We ran r2SCAN+rVV10 shifted to the HSE06 gap on C9H11Cl3N6Pt [P2_1/m, #11] and found that its RI at 589 nm (along b) is 1.82, its refractive index n for 589 nm light polarised at 13° to the c axis is 1.85 and its refractive index n at 18° from [100] (λ = 589 nm) is 1.95.

When arsenic replacing sulfur (As_S) in sphalerite (ZnS) (at the defect's most favorable μ limit) is calculated with r2SCAN with HSE06 band edges, the E_f(q = +3, E_F = E_VBM) is 1.30 eV, the E_f(q = +2, E_F = E_VBM) is 0.90 eV, the E_f(q = +1, E_F = E_VBM) is 0.80 eV, the E_f(q = 0, E_F = E_VBM) is 1.27 eV and the E_f(q = -1, E_F = E_VBM) is 2.52 eV.

We ran r2SCAN+rVV10 on Rb4N2Cl3 [C2/c, #15] and found that its N_V (300 K) is 7.6e+20 cm⁻³ and its energy offset ΔE to the next same-spin valence band is 0.00 eV.

When FePt6Ni [P4/mmm] (+3% biaxial strain in the (001) plane) is calculated with r²SCAN, the net magnetization is 0.24 μ_B/atom.

When Ga3O3(PO4) [R3m, #160] is calculated with r²SCAN, the modulus of rigidity (G) is 68 GPa and the Young modulus is 179 GPa.

When Co4Ni5 [I4/mmm, #139] is calculated with r²SCAN, the logarithmic volume derivative of the magnetic moment is 0.48 and the bulk modulus under hydrostatic loading is 219 GPa.

When Cs2PaI5F [I4mm, #107] is calculated with r2SCAN+rVV10, the average QTAIM charge of Cs is 0.85 e, the average QTAIM charge of Pa is 2.27 e, the average QTAIM charge of I is -0.65 e and the average QTAIM charge of F is -0.72 e.

We ran r2SCAN with spin–orbit coupling on SnSb2Te4 [R-3m, #166] (remark: The undoped crystal's own electrons and holes change the coefficient by 10 μV/K or more up to 10¹⁸ per cm³ at 300 K, up to 10¹⁹ at 600 K and up to 10²⁰ at 900 K, and the second set's often at heavier doping and lower temperature too. Those values hang on the gap, and on giving electrons and holes the same relaxation time. r2SCAN usually makes a gap too narrow. HSE06 gives these bands a gap of 0.12 eV) and found that its thermopower S (undoped, a direction, 600 K) is 68 uV/K, its undoped c-axis Seebeck coefficient at 600 K is 322 uV/K and its undoped c-axis Seebeck coefficient at 900 K is 230 uV/K.

We ran r2SCAN+rVV10 on Ni5SnTe2 [I4/mmm, #139] and found that its number of 5s electrons per tellurium atom in filled states is 1.8, its occupied Te 5s band center relative to the Fermi level is -12.00 eV, its number of 5p electrons per tellurium atom in filled states is 4.3 and its occupied Te 5p band center relative to the Fermi level is -3.82 eV.

We ran r²SCAN on TlMnSeF2 [P4/mmm, #123] and found that its ε″ (interband, 0.5 eV) is 0.26, its ε″ (interband, 0.75 eV) is 0.69, its ε″ (interband, 1 eV) is 1.1, its ε″ (interband, 1.25 eV) is 0.37, its ε″ (interband, 1.5 eV) is 0.24 and its ε″ (interband, 2 eV) is 5.2.

We ran GW (G0W0@HSE06) on RbAg2Br3 [Cmcm] and found that its theoretical VBM–CBM gap is 4.31 eV.

When the (001) face of NaSrBO3 [P2_1/c, #14] (terminated by Na over O, from the bulk band edges) is calculated with r²SCAN, the surface ionization energy is 3.87 eV.

We ran r²SCAN on Th6RuSn2 [P-62m, #189] and found that its L* is 83, its CIE a* is 2, its b* value is 4 and its C* (CIELAB color) is 5.

We ran HSE06 on Hg6S2SeTe3 [C2/m, #12] and found that its theoretical VBM–CBM gap is 0.00 eV.

When Sr6Bi2ON [Fm-3m, #225] is calculated with r2SCAN+rVV10, the ε″ (interband, 3 eV) is 8.5 and the ε″ (interband, 5 eV) is 5.5.

When Ba2PtInO6 [R-3m, #166] is calculated with r²SCAN, the logarithmic volume derivative of the magnetic moment is 0.08 and the bulk modulus under hydrostatic loading is 116 GPa.

When KTiF5 [Immm, #71] is calculated with r²SCAN, the theoretical minimum direct band gap is 4.735 eV.

When a ScGa2/gallium nitride (0001) Schottky junction is calculated with r²SCAN, the interface energy per unit area is 0.32 J m-2.

We ran r2SCAN+rVV10 on Tl3SeBr [C2/m, #12] and found that its theoretical direct band gap is 1.08 eV and its theoretical band gap including spin-orbit coupling is 0.46 eV.

When the (10-11) face of Sr3Cr2MoO9 [P-3m1, #164] (terminated by CrO2 over SrO and MoO2, from the bulk band edges) is calculated with r2SCAN+U, the surface ionization energy is 4.91 eV.

When Sr3PdZn2 [Pnma, #62] is calculated with r²SCAN, the V/N is 30.9 Å³/atom.

We ran r²SCAN on the (110) face of Sr6FeIr2O12 [C2/m, #12] (terminated by Sr over O and FeO and, on the other side, terminated by O over Sr, O, IrO, O, Sr, O, Sr, O and IrO) and found that its mean specific surface energy is 1.06 J m-2 and its mean surface stress (f_xx + f_yy)/2 (tension positive) is 1.8 N/m.

We ran r²SCAN on Pt2CuGe [Cmcm] and found that its B_0 is 187 GPa.

When HfNiRuGa [F-43m] is calculated with r²SCAN, the number of 4s electrons per gallium atom in filled states is 1.1, the occupied Ga 4s band center relative to the Fermi level is -7.72 eV, the number of 4p electrons per gallium atom in filled states is 2.4 and the occupied Ga 4p band center relative to the Fermi level is -3.84 eV.

When Y12Pd5In [Immm] is calculated with r²SCAN, the intraband plasma frequency is 1.61 eV, the rms Fermi velocity ⟨v_F²⟩^(1/2) is 1.87 ×10⁵ m/s, the ρ_0 × λ is 38.8 ×10⁻¹⁶ Ω m², the minimum plasma frequency is 1.44 eV, the highest plasma frequency ω_p in any direction is 1.83 eV and the ρ_0λ along the best axis is 32.7 ×10⁻¹⁶ Ω m².

When Tl2Zn2PuTe4 [C2/m] is calculated with r2SCAN+rVV10, the net magnetization is 0.00 μ_B/atom.

When Hf4Nb4ZnIn [Cmmm, #65] is calculated with PBEsol, the longitudinal sound velocity v_l (polycrystalline) is 4.227 km s⁻¹, the polycrystalline transverse sound velocity is 2.093 km s⁻¹ and the θ_D from the mean sound velocity is 261.9 K.

When LaAu2Sn [Fm-3m, #225] is calculated with r²SCAN, the reflectance dip wavelength is 440 nm and the R at the reflectance dip is 37 %.

We ran r²SCAN on K2Cu(CO3)2 [Fdd2, #43] and found that its net magnetization is 0.09 μ_B/atom.

When Ba2AlTaO6 [Fm-3m, #225] (T/K = 300) is calculated with r²SCAN, the 50% thermal conductivity accumulation frequency is 73 cm^-1 and the 90% thermal conductivity accumulation frequency is 299 cm^-1.

We ran r²SCAN on Fe2Pt [Pnma] and found that its μ_Pt is 0.38 Bohr magnetons.

We ran r²SCAN on In3AlSbAs3 [Amm2] and found that its heat of formation is -0.38 eV per atom.